Simulation summary

Nb6MnMg (Pm-3), -0.8% uniaxial strain along [111] by DFT (PBEsol) (remark: doubtful) -> density of states within about 0.2 eV of the Fermi level 0.738 states/eV per atom
Mo2Pt intermetallic (C2/m, No. 12) by DFT (r2SCAN) -> states at the Fermi level per eV per atom of its element (Mo 4d) 0.70, states at the Fermi level per eV per atom of its element (Pt 5d) 0.24